{"compound": "C1 Ge1 Hf2", "space_group": "P4/mmm, #123", "method": "r2SCAN", "remark": "doubtful: the cell and its end members may not have kept one structure", "alloy formation enthalpy from the Fm-3m parent compounds HfC and HfGe [meV per atom]": 479.0}